Computed values

Calculations on norsethite barium magnesium carbonate (R3̄c) with r2SCAN meta-GGA yield an energy separation ΔE to the next valence band of 0.00 eV.
Calculations on vlasovite (Na₂ZrSi₄O₁₁) (C2/c) with r2SCAN meta-GGA yield an energy separation ΔE to the next valence band of 0.02 eV.
With r2SCAN meta-GGA, we obtain for magnesium orthosilicate (Mg₂SiO₄) (P3̄m1) an energy separation ΔE to the next valence band of 0.36 eV.
Calculations on C₄H₈O₂S₂ (P2₁/c) with r²SCAN+rVV10 yield an energy separation ΔE to the next valence band of 0.00 eV.
Calculations on Pm₃AuO₆ (P1̄) with r2SCAN meta-GGA yield an energy separation ΔE to the next valence band of 0.15 eV.
Calculations on NaAgCdF4 (Imma) with r2SCAN meta-GGA yield an energy separation ΔE to the next valence band of 0.00 eV.
Calculations on Mg₃GeTe₄ (I4̄2m) with r²SCAN+rVV10 yield an energy separation ΔE to the next valence band of 1.63 eV.
Calculations on C₉H₁₉ClN₂O₂S₂Si (Pc) with r²SCAN+rVV10 yield an energy separation ΔE to the next valence band of 0.04 eV.